Simulation summary

At the DFT-PBE level, W2MoSi6 (C2/m) shows a density ρ of 8.55 g/cm³, an energy relative to the most stable decomposition products of -1 meV/atom, an energy of cohesion of 6.00 eV/atom and an electronic density of states at the Fermi level N(E_F) of 0.08 per eV per atom.